DFT results

1. LaAg2 (space group Imma): GGA-PBE calculated band gap 0.00 eV